DFT results

- Pd₂VSe₆ (space group No. 12): r²SCAN+rVV10 cell volume V 368.3 Å³, number of formula units Z 2, volume per atom 20.46 Å³
- HfTiN₂ (space group No. 187): r²SCAN cell volume V 42.27 Å³, number of formula units Z 1, volume per atom 10.57 Å³
- ScMnH₅ (space group No. 15): r²SCAN (remark: doubtful) cell volume V (Z = 4) 199.3 Å³
- CoGaB (space group Pmma): r²SCAN cell volume V (Z = 26) 862.7 Å³
- B4 zinc oxide: GGA-PBE cell volume V (Z = 2) 49.64 Å³
- Ti₂ZrRuN₄ (space group No. 187): r²SCAN-L cell volume V 84.78 Å³, number of atoms in the cell 8, volume per atom 10.60 Å³
- CaTa2O6 (space group Pnma): GGA-PBEsol cell volume V 442.8 Å³, number of atoms in the cell 36, volume per atom 12.30 Å³
- GdGaO3 (space group C2/m): SevenNet-0 (machine-learned potential) cell volume V (20 atoms) 260.5 Å³
- magnesium gallium selenide (space group No. 63): r²SCAN cell volume V 582.4 Å³, number of formula units Z 4
- InGa7Al2As2Sb8 (space group Pm): r²SCAN cell volume V 567.8 Å³, number of formula units Z 1
- α-quartz silica: LDA cell volume V (Z = 3) 102.7 Å³, volume per atom 11.41 Å³
- fluorite-type ScH2 (space group Fm-3m): r²SCAN cell volume V (12 atoms) 107.8 Å³, volume per atom 8.983 Å³
- TaNbB₂ (space group No. 123): GGA-PBEsol cell volume V 47.68 Å³, number of formula units Z 1
- vanadyl hydroxide (space group No. 15): r²SCAN+U+rVV10 cell volume V (Z = 4) 200.2 Å³, volume per atom 8.340 Å³
- HfVSe₄ (space group No. 14): GGA-PBEsol cell volume V 255.8 Å³, number of atoms in the cell 12, volume per atom 21.32 Å³
- Hf2Ta5Co6 (space group R-3m): r²SCAN cell volume V (hexagonal axes, 39 atoms) 562.0 Å³, volume per atom 14.41 Å³
- Ga₄NP₂As (space group No. 160): r²SCAN cell volume V (hexagonal axes, 24 atoms) 445.5 Å³, volume per atom 18.56 Å³
- AgPb₄ (space group No. 68): SevenNet-l3i5 (machine-learned potential) (remark: doubtful: it relaxed to a cell whose proportions differ from the given one's by over 8%) cell volume V 594.7 Å³, number of atoms in the cell 20
- Sr24VW7O48 (space group P-1): r²SCANh cell volume V (80 atoms) 1130 Å³
- Sc₁₂C₅S (space group No. 12): r²SCAN cell volume V 658.1 Å³, number of formula units Z 2
- CuMn₂Se₄ (space group No. 227): r²SCAN cell volume V (56 atoms) 1143 Å³, volume per atom 20.41 Å³
- CaNbVO₆ (space group No. 8): r²SCAN (remark: doubtful: the cells may differ in a second way, such as a distortion that only some of them made, so their differences needn't come from the stated change) cell volume V 233.9 Å³, number of formula units Z 2, volume per atom 12.99 Å³
- AgPbSeF (space group No. 129): r²SCAN cell volume V 162.3 Å³, number of formula units Z 2
- InGaO₃ (space group No. 161): MS2 cell volume V (hexagonal axes) 331.0 Å³, number of formula units Z 6